Zr2MoIn in P4/mmm by r2SCAN with the coupling to phonons -> electronic heat capacity coefficient γ_el (r2SCAN functional) 7.75 mJ/(mol K²)
monoclinic ordered PbS₀.₂₅Se₀.₇₅ in C2/m, (010) slab, 6.4 Å thin film by DFT (r2SCAN) -> conduction band minimum below the vacuum level 4.29 eV
tetragonal Ti₂FeRh₅B₂ in P4/mbm, neutral B monovacancy, relative to the pure elements, supercell of 40 atoms by PET-OMat-S (machine-learned potential) -> ΔE_f 0.86 eV
tetragonal LuYCo₂C₂ in P4₂/mcm by PBEsol+DMFT at 600 K with a fixed double counting, paramagnetic -> calculated paramagnetic-phase band gap from dynamical mean-field theory 0.0 eV, m*/m_DFT from DMFT 2.18, Sommerfeld parameter γ per f.u. in dynamical mean-field theory (DMFT) 36.4 mJ/(mol K²), maximum root-mean-square z component of the instantaneous local moment in DMFT 1.54 μB, largest dynamically screened local magnetic moment along a single axis in the paramagnetic phase (DMFT) 0.66 μB
cubic GaSb(110) on tetragonal Nd₂O₂Te(103) by r2SCAN+rVV10 -> ideal work of separation (W_sep) 0.648 J m⁻², minimum interfacial distance 1.99 Å, potential step due to the interface dipole 1.27 eV
monoclinic Co₃Ni₈ in C2/m by r2SCAN, harmonic -> max. phonon freq. (r2SCAN) 299 cm-1, r2SCAN minimum phonon frequency ω_min over cell-doubling modes (< 0 if imaginary) 60 cm-1, upper bound over lower bound of the lowest forbidden phonon frequency range (DFT-r2SCAN, 1 if there is none) 1, r2SCAN harmonic volumetric specific heat at 298 K 3.581 MJ/(m³·K)
trigonal LiTlPtF₆ in P3̄1c by DFT (r2SCAN) -> formation energy from the elements -2.07 eV atom⁻¹
orthorhombic Ti₃IrC in Imma by DFT (r2SCAN) -> V/N 14.1 Å³/atom
orthorhombic Y₃ZrN₄ in Cmmm by DFT (r2SCAN) -> shear modulus μ 144 GPa, modulus of elasticity in tension 345 GPa
triclinic BaAl₂SiS₆ in P1 by DFT (r2SCAN) -> 11 component of the elastic stiffness tensor in Voigt notation 75.9 GPa, 12 component of the elastic stiffness tensor in Voigt notation 22.5 GPa, 13 component of the elastic stiffness tensor in Voigt notation 11.2 GPa, 22 component of the elastic stiffness tensor in Voigt notation 74.7 GPa, 23 component of the elastic stiffness tensor in Voigt notation 21.6 GPa, 33 component of the elastic stiffness tensor in Voigt notation 76.0 GPa
tetragonal La₅Sc₄Ga₄ in I4/m by DFT (r2SCAN) -> plasma energy ħω_p 1.82 eV, root mean square (RMS) electron velocity on the Fermi surface 2.04 ×10⁵ m/s, electrical resistivity times electron MFP 36.0 ×10⁻¹⁶ Ω m², lowest free-carrier plasma energy 1.39 eV, largest principal value of ω_p 2.46 eV, resistivity scaling figure of merit ρλ for the best axis 21.1 ×10⁻¹⁶ Ω m²
hexagonal ordered Ge₀.₅Si₀.₅ in P6̄m2 by DFT (r2SCAN) -> average QTAIM atomic volume of Ge 23.2 Å^3, average QTAIM atomic volume of Si 19.5 Å^3